First-principles data

With r²SCAN, we obtain for Ti<sub>5</sub>Fe<sub>4</sub>Hg<sub>2</sub> [I4/mmm] a unit cell volume of 334.4 Å³ and a number of formula units Z of 2.